{"formula": "AuAlS2", "sg": "No. 122", "xc": "DFT (LDA)", "unit cell volume (Z = 4) [Å³]": 320.8, "volume per atom [Å³]": 20.05}